Calculated properties

orthorhombic RuTiZrBa3O9 in Amm2 by DFT-PBEsol -> density of states within about 0.4 eV of the Fermi level 0.229 states/eV per atom, spin polarisation near the Fermi level -13.62 %, largest spin moment on one atom 0.965 μB
tetragonal Ni2ZrGe3 in I4/mmm, substitutional As on the Ge site (5-fold site), 1 in 12 by DFT-HSE06 -> density of states within about 0.4 eV of the Fermi level 0.260 states/eV per atom
orthorhombic Hf2TiGe6 in C222 by DFT-PBEsol -> density of states within about 0.4 eV of the Fermi level 0.413 states/eV per atom, shear modulus (Hill average) 94.53 GPa, Young's modulus (Hill average) 227.5 GPa, highest zone-centre vibration of the computed cell 262.4 cm⁻¹, Poisson's ratio (Hill average) 0.203, longitudinal speed of sound in a polycrystal 5.228 km/s
FeNi4Zn3 in P4/mmm, Ag substituting for Ni (next to 4 Fe, 4 Ni and 4 Zn), 6.25% Ag by DFT-PBEsol -> density of states within about 0.4 eV of the Fermi level 0.545 states/eV per atom, spin polarisation near the Fermi level -25.45 %, net spin moment of the cell 12.84 μB, largest spin moment on one atom 2.628 μB
tetragonal Al3Ru4Ti in I4/mmm by mBEEF -> density of states within about 0.4 eV of the Fermi level 0.662 states/eV per atom
trigonal Bi3CuAg8 in P3m1 by DFT-HSE06 (remark: doubtful) -> density of states within about 0.4 eV of the Fermi level 0.323 states/eV per atom
tetragonal Cu3AgPd2 in I4/mmm by DFT-HSE06 -> density of states within about 0.4 eV of the Fermi level 0.179 states/eV per atom
orthorhombic SnIr in Cmcm by BEEF-vdW -> density of states within about 0.4 eV of the Fermi level 0.453 states/eV per atom
ThIr2Ge2 in Cmme, As substituting for Ge (5-fold site), 1 in 12 by DFT-r2SCAN -> density of states within about 0.4 eV of the Fermi level 0.462 states/eV per atom
orthorhombic AlWO4 in Immm by MS-B86bl (remark: doubtful: the cells may differ in a second way, such as a distortion that only some of them made, so their differences needn't come from the stated change) -> density of states within about 0.4 eV of the Fermi level 0.336 states/eV per atom
rhombohedral GaRuSr2 in R3m by DFT-r2SCAN -> density of states within about 0.4 eV of the Fermi level 0.652 states/eV per atom
triclinic Nb2AlTiC4 in P-1, neutral Al-on-Nb antisite, 32-atom cell by DFT-HSE06 -> density of states within about 0.4 eV of the Fermi level 0.143 states/eV per atom